Simulation summary

- K₃Au₃P₂ (space group R3̄m), temperature: 600, doping: 19: a constant relaxation time in r2SCAN thermoelectric power from the band structure alone for 10¹⁹ electrons/cm³ at 600 K -401 μV/K, S (p = 10¹⁹ cm⁻³, T = 600 K, constant τ) 511 μV/K